Computed values

crystal & symmetry & system & method & remark & energy relative to the I-4 order with 100% unlike pairs [meV/atom] \\
\hline
CaAgAsS$_{4}$ & I$\bar{4}$, tetragonal & I$\bar{4}$ atomic arrangement with 78% mixed pairs & HSE06 & doubtful: the cells may differ in a second way, such as a distortion that only some of them made, so their differences needn't come from the stated change & -10.22 \\